{"compound": "Be2GeSiP4", "space_group": "I-4", "method": "PBEsol-1/2", "PBEsol-1/2 band gap indirectness (E_dir − Eg) [eV]": 0.69}